DFT-r2SCAN predicts that monoclinic Ti<sub>8</sub>V<sub>2</sub>Fe [C2/m, No. 12] has a net magnetic moment μ of 0.07 Bohr magnetons per atom. DFT-r2SCAN predicts that tetragonal Ti<sub>2</sub>Cr<sub>2</sub>Al<sub>7</sub>Ga<sub>5</sub> [I-42m, No. 121] has a net magnetic moment μ of 0.29 Bohr magnetons per atom. DFT-r2SCAN gives hexagonal Sc6IrBi2 [#189] a net magnetic moment μ of 0.34 Bohr magnetons per atom. DFT-r2SCAN predicts that orthorhombic LiAl [Pmma, No. 51] has a net magnetic moment μ of 0.00 Bohr magnetons per atom. DFT-r2SCAN predicts that AgMnSnS4 [Imma] has a net magnetic moment μ of 0.00 Bohr magnetons per atom. DFT-r2SCAN gives tetragonal CaFeRuSi<sub>2</sub> [I-4m2, No. 119] a net magnetic moment μ of 0.45 Bohr magnetons per atom. DFT-r2SCAN predicts that monoclinic Li<sub>2</sub>ZnSnSe<sub>2</sub>S<sub>2</sub> [Pc, No. 7] has a net magnetic moment μ of 0.00 Bohr magnetons per atom. DFT-r2SCAN predicts that monoclinic Ca<sub>2</sub>Mn<sub>2</sub>N<sub>3</sub> [C2/m, No. 12] has a net magnetic moment μ of 0.00 Bohr magnetons per atom.